Computed values

LaRhSi$_{3}$ (space group I4mm)
functional: r²SCAN
ħΩ_p: 4.3 eV
Fermi-surface rms of the electron group velocity: 0.58 ×10⁶ m/s
electron–phonon coupling-weighted log-average phonon energy ħω_log: 21 meV
Allen–Dynes root-mean-square phonon frequency ω$_{2}$: 26 meV
λ⟨(ħω)²⟩: 370 meV²
phonon energy at which the cumulative electron-phonon coupling λ(ω) reaches half its total: 19 meV

LaRhBN (space group P4/nmm)
functional: r²SCAN
ħΩ_p: 3.9 eV
Fermi-surface rms of the electron group velocity: 0.64 ×10⁶ m/s
density of states at the Fermi level for both spins: 0.20 per eV per atom
electron-phonon coupling strength: 0.29
transport electron-phonon coupling constant: 0.28
phonon energy ħω where cumulative λ$_{tr}$(ω) reaches λ$_{tr}$/2: 27 meV

GdTl$_{3}$ (space group Pm$\bar{3}$m)
functional: PBEsol
spin-resolved plasma frequency ω$_{p}$ (each spin): 3.6 eV
single-spin density of states at the Fermi energy: 0.34 per eV per atom
electron-phonon coupling strength for carriers of either spin: 0.39
λ$_{tr}$ (each spin): 0.42

YbMgGa$_{4}$ (space group P$\bar{6}$m2)
functional: r²SCAN
ω$_{p}$ (E ∥ a): 3.4 eV
ħω_p,c: 2.1 eV

GeSbTe$_{3}$ (space group R3m)
functional: PBEsol+SOC
ω$_{p}$ (E ∥ a): 5.0 eV
ħω_p,c: 4.4 eV

Ba$_{2}$CuAu (space group Pmc2$_{1}$)
functional: r²SCAN
ħΩ_p: 2.4 eV
Fermi-surface rms of the electron group velocity: 0.33 ×10⁶ m/s
density of states at the Fermi level for both spins: 0.65 per eV per atom
electron-phonon coupling strength: 0.35
transport electron-phonon coupling constant: 0.35
phonon energy ħω where cumulative λ$_{tr}$(ω) reaches λ$_{tr}$/2: 7.2 meV

D022 TaPd$_{3}$ (space group I4/mmm)
functional: r²SCAN
ħΩ_p: 4.6 eV
Fermi-surface rms of the electron group velocity: 0.61 ×10⁶ m/s
density of states at the Fermi level for both spins: 0.33 per eV per atom
electron-phonon coupling strength: 0.18
transport electron-phonon coupling constant: 0.18
phonon energy ħω where cumulative λ$_{tr}$(ω) reaches λ$_{tr}$/2: 15 meV

AlB2-type niobium diboride (space group P6/mmm)
functional: r²SCAN
ω$_{p}$ (E ∥ a): 8.5 eV
ħω_p,c: 8.9 eV

Ba2IrCu (space group R3m)
functional: PBEsol+SOC
ħΩ_p: 1.9 eV
Fermi-surface rms of the electron group velocity: 0.37 ×10⁶ m/s
density of states at the Fermi level for both spins: 0.34 per eV per atom
electron-phonon coupling strength: 0.09
transport electron-phonon coupling constant: 0.09
phonon energy ħω where cumulative λ$_{tr}$(ω) reaches λ$_{tr}$/2: 8.7 meV